Computed values

At the DFT-r2SCAN level, HfZr2N4 (space group No. 63) shows a computed Kane energy parameter of the lowest vertical band-to-band transition of 0.00 eV.
At the DFT-r2SCAN level, TiPo3O8 (space group No. 206) (gap: HSE06, wavelength: 589, thickness: 500) shows a computed Kane energy parameter of the lowest vertical band-to-band transition of 1.17 eV.
At the DFT-r2SCAN level, Cu2ZnGeTe2S2 (space group No. 5) shows a computed Kane energy parameter of the lowest vertical band-to-band transition of 2.23 eV.
At the r²SCAN+U level, LaMoO3 (space group No. 62) shows a computed Kane energy parameter of the lowest vertical band-to-band transition of 0.04 eV, a computed blueshift of the optical absorption onset from the electronic band gap of 0.31 eV, a birefringence value (Δn) at λ = 589 nm of 0.045 and an optical constant n at 589 nm of 2.39.
At the DFT-r2SCAN level, ScMoO4 (space group No. 2) shows a computed Kane energy parameter of the lowest vertical band-to-band transition of 0.19 eV.